We ran HSE06+SOC on CdGa4As4S in R3m and found that its Seebeck coefficient at zero doping and 600 K with 1/τ(E) ∝ DOS(E) is -980 μV K⁻¹ and its Seebeck coefficient at zero doping and 900 K with 1/τ(E) ∝ DOS(E) is -655 μV K⁻¹.